| Formula | Space group | System | Functional | Result | experiment |
|---|---|---|---|---|---|
| CdGa4SSb4 | R3m | - | GW (G₀W₀@r2SCAN) | calculated min. direct gap 0.74 eV; quasi-particle pole strength at the valence band top 0.75; quasi-particle pole strength at the conduction band bottom 0.76; calculated Eg (with SOC) 0.53 eV; calculated minimum direct band gap with spin-orbit coupling 0.53 eV | - |
| AgLa | Pnma | - | r2SCAN | ε1 at 633 nm -8.2; imaginary relative permittivity (2nk) at 633 nm 12 | - |
| CsCl-type ReTi | - | - | r2SCAN | titanium 3d occupation number per atom 2.9; centroid of the occupied Ti 3d PDOS (EF = 0) -1.76 eV; rhenium 5d occupation number per atom 6.1; centroid of the occupied Re 5d PDOS (EF = 0) -2.02 eV | - |
| Ni2SnTe2 | P6_3/mmc | - | r2SCAN+rVV10 | minimum nickel–tellurium bond distance d_min 2.54 Å; minimum nickel–tin bond distance d_min 2.60 Å | - |
| Br4Cl3Rb3Sn2 | Imm2 | - | r2SCAN with spin–orbit coupling | valence-band spin splitting 9 meV; linear-in-k valence-band spin-splitting parameter 0.39 eV Å; conduction band spin-splitting energy 37 meV; SOC-induced spin-splitting parameter α (conduction band) 0.79 eV Å | - |
| CaPd5 | P6/mmm | (21-31) face | r2SCAN | surface energy 1.45 J m-2 | - |
| IrSe5Y6 | C2/m | - | r2SCAN | plasma frequency ωp 1.98 eV; r.m.s. Fermi speed 2.54 ×10⁵ m/s; figure of merit ρ0λ 33.6 ×10⁻¹⁶ Ω m²; plasma frequency along the direction where it is lowest 1.58 eV; highest plasma frequency ωp in any direction 2.17 eV; ρ × λ (best axis) 27.5 ×10⁻¹⁶ Ω m² | - |
| rock-salt NaBr | Fm-3m | - | PBE | bulk modulus K 20 GPa | bulk modulus = 19.9 GPa (rocksalt, 293 K) |